Calculated properties

r²SCAN run on MgNiPd4Ga2 in P4/mmm finished: colour parameter L* = 82, CIELAB a* = 2, CIE 1976 b* coordinate = 5, CIE 1976 a,b chroma = 5